Simulation summary

At the PBEsol+DMFT level, MoAs2 in Cmc2_1, No. 36 (+2% biaxial strain in the (001) plane) shows an electronic heat capacity coefficient γ of 1.923 mJ/(mol K²).
According to PBEsol+DMFT, Pd4Ag2Hg in Immm, No. 71 has an electronic heat capacity coefficient γ of 6.972 mJ/(mol K²).